First-principles data

| Formula | Symmetry | Functional | Static index of refraction (electronic only) | Optical permittivity ε_opt | 589 nm refractive index | Zero-frequency electronic birefringence Δn(0) | Δn at 589 nm | Abbe value |
|---|---|---|---|---|---|---|---|---|
| Al5LiSe8 | P-42m, #111 | r2SCAN+rVV10 shifted to the HSE06 gap | 2.31 | 5.35 | 2.42 | 0.005 | 0.004 | 17 |